DFT results

When Cd3 Mg1 Se1 Te3 (P3m1) is calculated with HSE06, the unit-cell volume is 266.6 Å³, the number of formula units Z is 1 and the volume per atom is 33.32 Å³.
When Pt2TlSb (P-6m2) is calculated with r2SCAN+rVV10, the unit-cell volume is 82.84 Å³ and the number of atoms in the cell is 4.
When LaCu2O4 (C2/c) is calculated with r2SCAN+U, the unit-cell volume is 337.7 Å³, the number of atoms in the cell is 28 and the volume per atom is 12.06 Å³.
We ran HSE06 on calcite-type gallium borate (R-3c) and found that its unit-cell volume (hexagonal axes, Z = 6) is 257.4 Å³.
When Au2 Mg1 Mn1 (P4/mmm) is calculated with MACE-MPA-0 (machine-learned potential), the unit-cell volume (Z = 1) is 69.35 Å³ and the volume per atom is 17.34 Å³.
We ran LDA on PtS (P42/mmc) and found that its unit-cell volume is 71.99 Å³ and its number of atoms in the cell is 4.
We ran r2SCAN on Ge4 Nb5 (Pnma) and found that its unit-cell volume (36 atoms) is 603.4 Å³ and its volume per atom is 16.76 Å³.
When CTe2 (Cmce) is calculated with optB88-vdW, the unit-cell volume is 415.3 Å³ and the number of atoms in the cell is 12.
We ran rigid-ion Morse (force field) on Sn2SiGeO8 (Pmmm) and found that its unit-cell volume (12 atoms) is 125.0 Å³.
When Cu2 Hg1 S2 Sn1 Te2 (C2) is calculated with r2SCAN, the unit-cell volume (Z = 2) is 408.1 Å³ and the volume per atom is 25.51 Å³.
When Ca1 Cu2 S4 Si1 (I-42m) is calculated with PBEsol, the unit-cell volume is 306.4 Å³ and the number of formula units Z is 2.
We ran PBE on Co1 O4 Sb2 (P42/mbc) and found that its unit-cell volume (Z = 4) is 440.6 Å³.
We ran rev-vdW-DF2 on HfZrO4 (P-4m2) and found that its unit-cell volume is 67.19 Å³ and its number of atoms in the cell is 6.
We ran MS-B86bl on TiPt2 (I4/mmm) and found that its unit-cell volume (6 atoms) is 92.48 Å³.
We ran LDA on ScBS3 (C2/m) and found that its unit-cell volume is 311.0 Å³ and its number of formula units Z is 4.
When β-TaNO (P21/c) is calculated with SevenNet-0 (machine-learned potential), the unit-cell volume is 131.0 Å³, the number of formula units Z is 4 and the volume per atom is 10.92 Å³.
When Co6 Fe1 Mn1 (P4/mmm) is calculated with SevenNet-0 (machine-learned potential), the unit-cell volume (8 atoms) is 87.46 Å³.
When F3 Rb1 V1 (Pm-3m) is calculated with HSE06, the unit-cell volume (Z = 1) is 73.95 Å³ and the volume per atom is 14.79 Å³.
When Au1 Nb1 Ta1 (P4/nmm) is calculated with r2SCAN+SOC, the unit-cell volume is 105.9 Å³ and the number of formula units Z is 2.
We ran r2SCAN on La2GeSi3 (Imm2) and found that its unit-cell volume (12 atoms) is 268.6 Å³.
We ran r2SCAN on I3 Mn1 Rb1 (I4/mcm) and found that its unit-cell volume (20 atoms) is 761.2 Å³ and its volume per atom is 38.06 Å³.
When B1 In1 Li2 S4 (I-4) is calculated with PBEsol, the unit-cell volume is 297.3 Å³ and the number of atoms in the cell is 16.
When Co2 Ni1 Ru1 Si8 (I4/mmm) is calculated with LDA, the unit-cell volume (24 atoms) is 311.6 Å³.
When Br1 Cl1 H2 O2 Rb4 (Pm) is calculated with PBEsol+D3(BJ), the unit-cell volume is 230.8 Å³, the number of formula units Z is 1 and the volume per atom is 23.07 Å³.